intermetallic InSn2Bi (space group Fm-3m, No. 225) by r²SCAN+rVV10 → states at the Fermi level per eV per atom of its element (In 5s) 0.16, states at the Fermi level per eV per atom of its element (In 5p) 0.52, states at the Fermi level per eV per atom of its element (Sn 5s) 0.11, states at the Fermi level per eV per atom of its element (Sn 5p) 0.61, states at the Fermi level per eV per atom of its element (Bi 6s) 0.055, states at the Fermi level per eV per atom of its element (Bi 6p) 0.58
intermetallic CaAg2Au10 (space group Fmmm, No. 69) by r2SCAN meta-GGA → states at the Fermi level per eV per atom of its element (Ca 3d) 0.20, states at the Fermi level per eV per atom of its element (Ag 4d) 0.049, states at the Fermi level per eV per atom of its element (Au 5d) 0.066
LaIrPtP2 (space group P4/nmm) by r2SCAN meta-GGA → states at the Fermi level per eV per atom of its element (La 5d) 0.34, states at the Fermi level per eV per atom of its element (La 4f) 0.088, states at the Fermi level per eV per atom of its element (Ir 5d) 0.24, states at the Fermi level per eV per atom of its element (Pt 5d) 0.41, states at the Fermi level per eV per atom of its element (P 3p) 0.25
Hf2NiZn3 (space group Pmm2) by r2SCAN meta-GGA → states at the Fermi level per eV per atom of its element (Hf 5d) 1.32, states at the Fermi level per eV per atom of its element (Ni 3d) 0.73, states at the Fermi level per eV per atom of its element (Zn 3d) 0.024
LaCe2Pd4Ge2Si2 (space group Immm) by r2SCAN meta-GGA → states at the Fermi level per eV per atom of its element (La 5d) 0.64, states at the Fermi level per eV per atom of its element (La 4f) 0.066, states at the Fermi level per eV per atom of its element (Ce 5d) 0.74, states at the Fermi level per eV per atom of its element (Ce 4f) 0.86, states at the Fermi level per eV per atom of its element (Pd 4d) 0.26, states at the Fermi level per eV per atom of its element (Ge 4s) 0.016
intermetallic La3Zn (space group Immm, No. 71) by r2SCAN meta-GGA → states at the Fermi level per eV per atom of its element (La 5d) 1.04, states at the Fermi level per eV per atom of its element (La 4f) 0.12, states at the Fermi level per eV per atom of its element (Zn 3d) 0.013
FeZrTe2 (space group Pmna) by r²SCAN+rVV10 → states at the Fermi level per eV per atom of its element (Fe 3d) 0.81, states at the Fermi level per eV per atom of its element (Zr 4d) 0.66, states at the Fermi level per eV per atom of its element (Te 5s) 0.006, states at the Fermi level per eV per atom of its element (Te 5p) 0.16
intermetallic MnNi6Pt5 (space group Cmmm, No. 65) by r2SCAN meta-GGA → states at the Fermi level per eV per atom of its element (Mn 3d) 0.24, states at the Fermi level per eV per atom of its element (Ni 3d) 1.28, states at the Fermi level per eV per atom of its element (Pt 5d) 0.63
barium palladium indium boride (Ba2Pd6InB) (space group R-3m, No. 166) by r2SCAN meta-GGA → states at the Fermi level per eV per atom of its element (Ba 5d) 0.35, states at the Fermi level per eV per atom of its element (Pd 4d) 0.17, states at the Fermi level per eV per atom of its element (In 5s) 0.054, states at the Fermi level per eV per atom of its element (In 5p) 0.52, states at the Fermi level per eV per atom of its element (B 2p) 0.75
LaMgAg4Al2 (space group R-3m) by r2SCAN meta-GGA → states at the Fermi level per eV per atom of its element (La 5d) 1.34, states at the Fermi level per eV per atom of its element (La 4f) 0.085, states at the Fermi level per eV per atom of its element (Ag 4d) 0.071, states at the Fermi level per eV per atom of its element (Al 3p) 0.71
ZnNb6S8 (space group P-3) by r2SCAN meta-GGA → states at the Fermi level per eV per atom of its element (Zn 3d) 0.001, states at the Fermi level per eV per atom of its element (Nb 4d) 0.58, states at the Fermi level per eV per atom of its element (S 3p) 0.12
intermetallic Ca2Zn6Sn3 (space group P-62m, No. 189) by r2SCAN meta-GGA → states at the Fermi level per eV per atom of its element (Ca 3d) 0.34, states at the Fermi level per eV per atom of its element (Zn 3d) 0.006, states at the Fermi level per eV per atom of its element (Sn 5s) 0.009, states at the Fermi level per eV per atom of its element (Sn 5p) 0.22
intermetallic Sc2PtZn16 (space group R3m, No. 160) by r2SCAN meta-GGA → states at the Fermi level per eV per atom of its element (Sc 3d) 1.17, states at the Fermi level per eV per atom of its element (Pt 5d) 0.22, states at the Fermi level per eV per atom of its element (Zn 3d) 0.008
La2IrCu (space group P21/m) by r2SCAN meta-GGA → states at the Fermi level per eV per atom of its element (La 5d) 0.93, states at the Fermi level per eV per atom of its element (La 4f) 0.082, states at the Fermi level per eV per atom of its element (Ir 5d) 0.22, states at the Fermi level per eV per atom of its element (Cu 3d) 0.066
Tl3Sc2InTe6 (space group C2/m) by r²SCAN+rVV10 → states at the Fermi level per eV per atom of its element (Tl 6s) 0.024, states at the Fermi level per eV per atom of its element (Tl 6p) 0.062, states at the Fermi level per eV per atom of its element (Sc 3d) 0.28, states at the Fermi level per eV per atom of its element (In 5s) 0.43, states at the Fermi level per eV per atom of its element (In 5p) 0.010, states at the Fermi level per eV per atom of its element (Te 5s) 0.004
intermetallic Ba4AuSn (space group C2/c, No. 15) by r2SCAN meta-GGA → states at the Fermi level per eV per atom of its element (Ba 5d) 0.72, states at the Fermi level per eV per atom of its element (Au 5d) 0.033, states at the Fermi level per eV per atom of its element (Sn 5s) 0.024, states at the Fermi level per eV per atom of its element (Sn 5p) 0.35